First-principles data

Calculations on the Pr₀.₆Zr₀.₄O₁.₀₃N₀.₄₄–4H-SiC interface with dielectric-dependent PBE0 (remark: a learned potential made the glass; 4f levels left out) yield a calculated gate dielectric bandgap of 3.720 eV.